DFT results

kyanite-type Al2GeO5 [P-1, triclinic], Ge_Al defect, Wyckoff 2i, at 0.04 0.32 0.3 in direct coordinates | DD-RSH-CAM | (+/-) CTL above the VBM: 6.66 eV | (+/-) CTL below the CBM: 1.46 eV
ordered Hf0.5Zr0.5O2 [Pc, monoclinic], Ga_Hf-Y_Hf pair, chemically ordered alloy | DFT-r2SCAN (remark: some electrons of Ga_Hf–Y_Hf(-4) may be the host's own; the host may rearrange around Ga_Hf–Y_Hf(-4)) | (2-/4-) CTL above the VBM: 4.68 eV
SrZnSi2 [Pnma, orthorhombic] | DFT-r2SCAN | PDOS(EF) of strontium 4d orbitals per eV per atom of Sr: 0.12 | PDOS(EF) of zinc 3d orbitals per eV per atom of Zn: 0.005 | PDOS(EF) of silicon 3p orbitals per eV per atom of Si: 0.12
RbPbNbO4 [P21/m, monoclinic] | DFT-r2SCAN | Vzz(Rb): -4.38 ×10²¹ V/m² | rubidium electric field gradient (EFG) asymmetry parameter: 0.21 | magnitude of CQ(Rb): 14.1 MHz | maximum rubidium nuclear quadrupole resonance (NQR) frequency: 7.12 MHz | Vzz(Pb): -34.8 ×10²¹ V/m² | lead electric field gradient (EFG) asymmetry parameter: 0.57
MgB2O4 [C2/c], (40-1) surface, ending in O over BO | DFT-r2SCAN | surface formation energy: 1.0 J/m2
Al(NH3)3Cl3 [P-1, triclinic] | r2SCAN+rVV10 | energy above the hull (EAH): 0.0 meV/atom | cohesive energy per atom: 3.60 eV atom⁻¹ | density ρ: 1.80 g/cm³
MgGa2Se2S2 [R-3m, rhombohedral], S_Se defect, at the defect's most favorable μ limit | r2SCAN+rVV10 with HSE06 band edges (remark: further charges may be stable) | defect formation energy with EF halfway between the VBM and CBM: 0.06 eV
CoCr2O4(110) covered by FeNi(100) | r2SCAN+rVV10 | shortest nearest-neighbor distance across the interface: 1.84 Å | interface dipole potential step ΔV: -0.70 eV
Sr2CaZn6 [P6/mmm, hexagonal] | DFT-r2SCAN | formation energy: -0.3 eV atom⁻¹
NaAg3O2 [Ibam] | DFT-r2SCAN | density ρ: 6.62 g/cm³ | signed distance to the hull of all other phases (positive above): -25 meV/atom | cohesive energy per atom: 3.13 eV atom⁻¹
ZrVO4F [C2/m], electrons | r2SCAN + SOC | (S²σ/τ)_max at T = 300 K: 6.1 ×10¹⁰ W/(m K² s) | (S²σ/τ)_max at T = 600 K: 14 ×10¹⁰ W/(m K² s) | (S²σ/τ)_max at T = 900 K: 18 ×10¹⁰ W/(m K² s)
Ag2AsPSe4 [P1, triclinic] | r2SCAN+rVV10 | elastic constant C45: -8.0 GPa | elastic constant C46: 4.1 GPa | elastic constant C56: 3.8 GPa
Na3Sc3RhO8 [R-3m, rhombohedral] | DFT-r2SCAN | in-plane (ab) hole effective mass: 3.2 m₀ | hole mass parallel to the c-axis: 12 m₀
Sr4Bi2O [P21/m, monoclinic] | r2SCAN+rVV10 | CBM effective mass: 0.13 m₀
Ba3ZnIrO6 [C2/c, monoclinic] | DFT-r2SCAN | Nv at 300 K: 7.7e+19 cm⁻³ | E(VB) − E(VB−1) in the spin channel of the valence-band maximum: 0.28 eV | depth of the opposite-spin valence-band top below the VBM: 0.18 eV
AgCuIn2Se4 [I-42m, tetragonal], for T = 300 K | r2SCAN+rVV10 | lattice thermal conductivity along the a axis within a single 100 nm grain: 1.4 W/(m K) | lattice thermal conductivity along the b axis within a single 100 nm grain: 1.4 W/(m K) | lattice thermal conductivity κL of an individual 100 nm crystallite along the c axis: 0.93 W/(m K)
NiAs-type MgTe [P63/mmc], interstitial Te | DD-RSH-CAM (remark: further charges may be stable) | (2+/0) CTL above the VBM: 0.15 eV | (2+/0) CTL below the CBM: 1.52 eV
CuAu-I-type GaSb0.5As0.5, n-type conduction | r2SCAN + SOC (remark: The undoped crystal's own electrons and holes change the coefficient by 10 μV/K or more up to 10¹⁸ per cm³ at 600 K and up to 10¹⁹ at 900 K, and the second set's often at heavier doping and lower temperature too. Those values hang on the gap, and on giving electrons and holes the same relaxation time. r2SCAN usually makes a gap too narrow. HSE06 gives these bands a gap of 0.47 eV) | thermoelectric power at 600 K and a carrier density of 1e+18 cm⁻³: -215 μV K⁻¹ | thermoelectric power at 600 K and a carrier density of 1e+19 cm⁻³: -193 μV K⁻¹ | thermoelectric power at 600 K and a carrier density of 1e+20 cm⁻³: -86 μV K⁻¹
ScMgCu4Zn2 [P4/mmm, tetragonal] | DFT-r2SCAN | Vzz(Sc): -0.75 ×10²¹ V/m² | scandium electric field gradient (EFG) asymmetry parameter: 0.00 | magnitude of CQ(Sc): 3.97 MHz | maximum scandium nuclear quadrupole resonance (NQR) frequency: 0.851 MHz | Vzz(Mg): 0.38 ×10²¹ V/m² | magnesium electric field gradient (EFG) asymmetry parameter: 0.00
MnFe3Co4 [Im-3m] | DFT-r2SCAN | shear modulus G: 125 GPa | Young's modulus of elasticity: 311 GPa | ν: 0.25 | density ρ: 8.27 g/cm³ | B: 203 GPa | universal elastic anisotropy index: 0.32
Mg7InGa5 [Imm2, orthorhombic] | DFT-r2SCAN | bulk modulus K: 48 GPa
ordered Cd0.2Zn0.8Te [P3m1, trigonal] | r2SCAN+rVV10 shifted to the HSE06 gap | calculated absorption threshold measured from the band-gap energy: 0.25 eV | E_onset (direct absorption, α = 10/μm): 3.29 eV | direct optical absorption coefficient α at λ = 589 nm: 1.0 per μm | ideal solar conversion efficiency of a 0.5 micron thick PV cell without phonon-assisted absorption: 19.8 %
CrCo2Ga [Fm-3m], Si substituting for Ga, 1 in 8 | MACE-MPA-0 (machine-learned potential) | substitution energy E_sub: -0.7 eV
RbK2In3O6(10-14) surface [P-3m1, trigonal] | the study of adsorption in HSE06+D4 (starting from r2SCAN's structures) | energy of adsorption of CO from the D4-corrected HSE06 hybrid functional: -0.99 eV